SrScHf$_2$N$_4$ (R$\bar{3}$m, No. 166) by r²SCAN => magnetic moment per formula unit 0.00 μB
LaZnSiSb (P$\bar{4}$m2, No. 115) by r2SCAN+rVV10 => magnetic moment per formula unit 0.00 μB
Mg(OH)F (Pnma) by r2SCAN+rVV10 => magnetic moment per formula unit 0.00 μB
Cs$_4$CoO$_2$Te (I4$_1$/amd, No. 141) by r²SCAN => magnetic moment per formula unit 0.00 μB
La$_2$Pt$_2$Sb (Cmmm, No. 65) by r²SCAN => magnetic moment per formula unit 0.00 μB
SmS$_2$ (samarium disulfide) (Immm, No. 71) by r²SCAN (remark: 4f moments left out) => magnetic moment per formula unit 0.00 μB
Nb3N5 (Cmcm) by r²SCAN => magnetic moment per formula unit 0.00 μB
CrPt5 (Pm) by HSE06 (remark: doubtful: this method may have relaxed the cell to another structure than the given one) => magnetic moment per formula unit 0.00 μB
Sc$_2$PtAl$_3$ (R$\bar{3}$m, No. 166) by r²SCAN => magnetic moment per formula unit 0.00 μB
ZrMnPt (P4/nmm) by HSE06 (remark: not the ground state) => magnetic moment per formula unit 4.77 μB
LaI3 (R-3) by r2SCAN+rVV10 => magnetic moment per formula unit 0.00 μB
Li$_6$FeV$_3$(PO$_4$)$_6$ (P1, No. 1) by r2SCAN+U => magnetic moment per formula unit 1.00 μB
YBiAl2O6 (R3) by HSE06 => magnetic moment per formula unit 0.00 μB
BaSrRu2O6 (Imm2) by PW91 (remark: another spin order may be lower) => magnetic moment per formula unit 3.60 μB
KBiV2O6 (P4mm) by r²SCAN => magnetic moment per formula unit 0.00 μB
claudetite I (arsenic trioxide) by r2SCAN+D4 => magnetic moment per formula unit 0.00 μB
ZnAlAsS (Pmm2, No. 25) by r²SCAN => magnetic moment per formula unit 0.00 μB
Ba$_2$Mn$_3$Sb$_2$O$_2$ (I4/mmm, No. 139) by PBEsol (remark: other calculations of this phase find no net moment) => magnetic moment per formula unit 8.23 μB
luzonite-type InGa$_3$P$_4$ by r²SCAN => magnetic moment per formula unit 0.00 μB
Zr$_6$Fe$_2$Au (Immm, No. 71) by r²SCAN => magnetic moment per formula unit 0.00 μB
TaRuCoPt (P4mm, No. 99) by PBEsol (remark: doubtful) => magnetic moment per formula unit 0.00 μB
CdNi$_2$F$_6$ (P4$_2$/mnm, No. 136) by r2SCAN+U => magnetic moment per formula unit 0.00 μB
TiCrN$_2$ (P4/mmm, No. 123) by PBE (remark: other calculations of this phase find no net moment) => magnetic moment per formula unit 2.50 μB
Tl$_2$BiO(BO$_3$) (P$\bar{1}$, No. 2) by r²SCAN => magnetic moment per formula unit 0.00 μB